DFT results

[r2SCAN+rVV10] HfMn2Tl3Se6 [C2/m, monoclinic]: 6s orbital population per Tl atom (occupied states) = 1.8, thallium 6s band centre (filled states only, Fermi level at zero) = -4.94 eV, 6p orbital population per Tl atom (occupied states) = 1.0, 3d orbital population per Mn atom (occupied states) = 5.3, manganese 3d band centre (filled states only, Fermi level at zero) = -3.21 eV, 5d orbital population per Hf atom (occupied states) = 2.6
[r2SCAN+rVV10] Ba2CuAs2 [C2/m]: 4p orbital population per As atom (occupied states) = 4.6, arsenic 4p band centre (filled states only, Fermi level at zero) = -2.56 eV
[r2SCAN+rVV10] C18H15NO3 [P-1, triclinic]: 2p orbital population per C atom (occupied states) = 2.7, DOS-weighted average of E − E_VBM over occupied C 2p states = -4.59 eV, 1s orbital population per H atom (occupied states) = 0.7, DOS-weighted average of E − E_VBM over occupied H 1s states = -5.30 eV, 2p orbital population per O atom (occupied states) = 4.5, DOS-weighted average of E − E_VBM over occupied O 2p states = -3.51 eV
[r2SCAN] AlPd12Y3 [P4/mmm, tetragonal]: 4d orbital population per Y atom (occupied states) = 2.0, yttrium 4d band centre (filled states only, Fermi level at zero) = -2.77 eV, 4d orbital population per Pd atom (occupied states) = 9.3, palladium 4d band centre (filled states only, Fermi level at zero) = -2.63 eV, 3p orbital population per Al atom (occupied states) = 1.8, aluminum 3p band centre (filled states only, Fermi level at zero) = -3.95 eV
[r2SCAN] Ga7Rh12Ca5 [R-3m, rhombohedral]: 4d orbital population per Rh atom (occupied states) = 8.5, rhodium 4d band centre (filled states only, Fermi level at zero) = -2.09 eV, 4s orbital population per Ga atom (occupied states) = 1.2, gallium 4s band centre (filled states only, Fermi level at zero) = -6.84 eV, 4p orbital population per Ga atom (occupied states) = 2.1, gallium 4p band centre (filled states only, Fermi level at zero) = -3.17 eV
[r2SCAN] Zn2PdO4 [Imma]: 3d orbital population per Zn atom (occupied states) = 9.9, DOS-weighted average of E − E_VBM over occupied Zn 3d states = -5.18 eV, 4d orbital population per Pd atom (occupied states) = 7.9, DOS-weighted average of E − E_VBM over occupied Pd 4d states = -4.62 eV, 2p orbital population per O atom (occupied states) = 5.1, DOS-weighted average of E − E_VBM over occupied O 2p states = -4.01 eV
[r2SCAN+rVV10] Zn4AsPI2 [I-4, tetragonal]: 3d orbital population per Zn atom (occupied states) = 10, DOS-weighted average of E − E_VBM over occupied Zn 3d states = -6.55 eV, 4s orbital population per As atom (occupied states) = 1.8, DOS-weighted average of E − E_VBM over occupied As 4s states = -10.28 eV, 4p orbital population per As atom (occupied states) = 4.7, DOS-weighted average of E − E_VBM over occupied As 4p states = -1.78 eV
[r2SCAN+rVV10] AgMnTe3 [R-3]: 5p orbital population per Te atom (occupied states) = 4.4, tellurium 5p band centre (filled states only, Fermi level at zero) = -2.78 eV
[r2SCAN] Pt2Ni3Fe2 [C2/m, monoclinic]: 3d orbital population per Fe atom (occupied states) = 6.6, iron 3d band centre (filled states only, Fermi level at zero) = -3.43 eV, 3d orbital population per Ni atom (occupied states) = 8.8, nickel 3d band centre (filled states only, Fermi level at zero) = -2.11 eV, 5d orbital population per Pt atom (occupied states) = 9.0, platinum 5d band centre (filled states only, Fermi level at zero) = -4.07 eV
[r2SCAN+rVV10] AgK2Cl3F [Immm, orthorhombic]: 2p orbital population per F atom (occupied states) = 5.7, fluorine 2p band centre (filled states only, Fermi level at zero) = -3.42 eV
[r2SCAN+U] Cs2NiF6 [Fm-3m]: 5p orbital population per Cs atom (occupied states) = 6.0, DOS-weighted average of E − E_VBM over occupied Cs 5p states = -3.78 eV, 3d orbital population per Ni atom (occupied states) = 7.7, DOS-weighted average of E − E_VBM over occupied Ni 3d states = -3.16 eV, 2p orbital population per F atom (occupied states) = 5.6, DOS-weighted average of E − E_VBM over occupied F 2p states = -1.28 eV
[r2SCAN] Mg16GaAl12 [Cm]: 4s orbital population per Ga atom (occupied states) = 1.4, gallium 4s band centre (filled states only, Fermi level at zero) = -6.03 eV, 4p orbital population per Ga atom (occupied states) = 2.8, gallium 4p band centre (filled states only, Fermi level at zero) = -3.25 eV, 3p orbital population per Al atom (occupied states) = 3.0, aluminum 3p band centre (filled states only, Fermi level at zero) = -3.30 eV
[r2SCAN] Cu3BaSi [P4/nmm, tetragonal]: 5p orbital population per Ba atom (occupied states) = 6.0, barium 5p band centre (filled states only, Fermi level at zero) = -13.60 eV, 3d orbital population per Cu atom (occupied states) = 9.8, copper 3d band centre (filled states only, Fermi level at zero) = -3.28 eV, 3p orbital population per Si atom (occupied states) = 3.7, silicon 3p band centre (filled states only, Fermi level at zero) = -3.27 eV
[r2SCAN+rVV10] Cs5I4F [I4, tetragonal]: 5p orbital population per Cs atom (occupied states) = 6.0, DOS-weighted average of E − E_VBM over occupied Cs 5p states = -7.02 eV, 5p orbital population per I atom (occupied states) = 5.7, DOS-weighted average of E − E_VBM over occupied I 5p states = -0.44 eV, 2p orbital population per F atom (occupied states) = 5.9, DOS-weighted average of E − E_VBM over occupied F 2p states = -1.69 eV
[r2SCAN] zircon-type europium arsenate: 5d orbital population per Eu atom (occupied states) = 1.1, DOS-weighted average of E − E_VBM over occupied Eu 5d states = -2.92 eV, 4f orbital population per Eu atom (occupied states) = 6.1, DOS-weighted average of E − E_VBM over occupied Eu 4f states = -0.88 eV, 4s orbital population per As atom (occupied states) = 0.5, DOS-weighted average of E − E_VBM over occupied As 4s states = -8.04 eV
[r2SCAN] Ni6Sr3As2P4 [Immm, orthorhombic]: 3p orbital population per P atom (occupied states) = 4.1, phosphorus 3p band centre (filled states only, Fermi level at zero) = -4.18 eV
[r2SCAN] Li3Ce2PaS6 [C2/m]: 3p orbital population per S atom (occupied states) = 4.7, sulfur 3p band centre (filled states only, Fermi level at zero) = -4.24 eV
[r2SCAN+rVV10] C20H30Br2Th [Fmm2, orthorhombic]: 6d orbital population per Th atom (occupied states) = 2.0, 5f orbital population per Th atom (occupied states) = 0.5, DOS-weighted average of E − E_VBM over occupied Th 5f states = -1.21 eV, 2p orbital population per C atom (occupied states) = 3.2, 1s orbital population per H atom (occupied states) = 0.7, DOS-weighted average of E − E_VBM over occupied H 1s states = -5.05 eV
[r2SCAN] Sr2Pd2Al3 [C2/m]: 4d orbital population per Pd atom (occupied states) = 9.4, palladium 4d band centre (filled states only, Fermi level at zero) = -3.58 eV, 3p orbital population per Al atom (occupied states) = 2.5, aluminum 3p band centre (filled states only, Fermi level at zero) = -2.56 eV
[r2SCAN+rVV10] C7H8N2 [I-4, tetragonal]: 2p orbital population per C atom (occupied states) = 2.8, DOS-weighted average of E − E_VBM over occupied C 2p states = -4.37 eV, 1s orbital population per H atom (occupied states) = 0.6, DOS-weighted average of E − E_VBM over occupied H 1s states = -5.84 eV, 2p orbital population per N atom (occupied states) = 4.1, DOS-weighted average of E − E_VBM over occupied N 2p states = -3.73 eV
[r2SCAN+U] VZrO4 [Cmmm, orthorhombic]: 4d orbital population per Zr atom (occupied states) = 1.7, DOS-weighted average of E − E_VBM over occupied Zr 4d states = -4.37 eV, 3d orbital population per V atom (occupied states) = 2.9, DOS-weighted average of E − E_VBM over occupied V 3d states = -3.19 eV, 2p orbital population per O atom (occupied states) = 4.9, DOS-weighted average of E − E_VBM over occupied O 2p states = -3.32 eV
[r2SCAN] GaRhRuSc [F-43m, cubic]: 3d orbital population per Sc atom (occupied states) = 1.8, scandium 3d band centre (filled states only, Fermi level at zero) = -2.28 eV, 4d orbital population per Ru atom (occupied states) = 7.5, ruthenium 4d band centre (filled states only, Fermi level at zero) = -1.65 eV, 4d orbital population per Rh atom (occupied states) = 8.4, rhodium 4d band centre (filled states only, Fermi level at zero) = -2.37 eV
[r2SCAN] GaSc4AsTe2 [P2/m, monoclinic]: 5p orbital population per Te atom (occupied states) = 4.7, tellurium 5p band centre (filled states only, Fermi level at zero) = -3.70 eV
[r2SCAN] Fr2EuAgF6 [Fm-3m]: 4d orbital population per Ag atom (occupied states) = 9.9, DOS-weighted average of E − E_VBM over occupied Ag 4d states = -0.97 eV, 5d orbital population per Eu atom (occupied states) = 1.0, DOS-weighted average of E − E_VBM over occupied Eu 5d states = -4.37 eV, 4f orbital population per Eu atom (occupied states) = 6.2, DOS-weighted average of E − E_VBM over occupied Eu 4f states = -1.07 eV
[r2SCAN] Pd3RuY2Si4 [P-4m2, tetragonal]: 4d orbital population per Y atom (occupied states) = 2.1, yttrium 4d band centre (filled states only, Fermi level at zero) = -2.77 eV, 4d orbital population per Ru atom (occupied states) = 7.5, ruthenium 4d band centre (filled states only, Fermi level at zero) = -2.70 eV, 4d orbital population per Pd atom (occupied states) = 9.2, palladium 4d band centre (filled states only, Fermi level at zero) = -4.19 eV
[r2SCAN] Mn5B6 [Cmmm, orthorhombic]: 3d orbital population per Mn atom (occupied states) = 5.8, manganese 3d band centre (filled states only, Fermi level at zero) = -2.66 eV, 2p orbital population per B atom (occupied states) = 2.7, boron 2p band centre (filled states only, Fermi level at zero) = -5.44 eV
[r2SCAN+rVV10] C14H10Cl3NO4 [C2]: 2p orbital population per N atom (occupied states) = 3.9, DOS-weighted average of E − E_VBM over occupied N 2p states = -7.46 eV, 3p orbital population per Cl atom (occupied states) = 5.0, DOS-weighted average of E − E_VBM over occupied Cl 3p states = -3.07 eV
[r2SCAN] InRh2La2 [Immm, orthorhombic]: 5d orbital population per La atom (occupied states) = 2.1, lanthanum 5d band centre (filled states only, Fermi level at zero) = -2.17 eV, 4f orbital population per La atom (occupied states) = 0.2, lanthanum 4f band centre (filled states only, Fermi level at zero) = -1.69 eV, 4d orbital population per Rh atom (occupied states) = 8.4, rhodium 4d band centre (filled states only, Fermi level at zero) = -2.18 eV
[r2SCAN+U] Mg6NiCoO8 [P4/mmm]: 3d orbital population per Ni atom (occupied states) = 8.3, DOS-weighted average of E − E_VBM over occupied Ni 3d states = -2.89 eV, 3d orbital population per Co atom (occupied states) = 7.2, DOS-weighted average of E − E_VBM over occupied Co 3d states = -2.51 eV, 2p orbital population per O atom (occupied states) = 5.5, DOS-weighted average of E − E_VBM over occupied O 2p states = -3.03 eV
[r2SCAN+rVV10] BaSbP [P21/m]: 3p orbital population per P atom (occupied states) = 4.1, phosphorus 3p band centre (filled states only, Fermi level at zero) = -3.00 eV
[r2SCAN] AlPt3Sr2Ge4 [P-4m2, tetragonal]: 4p orbital population per Ge atom (occupied states) = 3.0, germanium 4p band centre (filled states only, Fermi level at zero) = -3.49 eV
[r2SCAN] Al3CuSc3Ge2 [P-62m, hexagonal]: 4s orbital population per Ge atom (occupied states) = 1.3, germanium 4s band centre (filled states only, Fermi level at zero) = -9.33 eV, 4p orbital population per Ge atom (occupied states) = 3.2, germanium 4p band centre (filled states only, Fermi level at zero) = -3.34 eV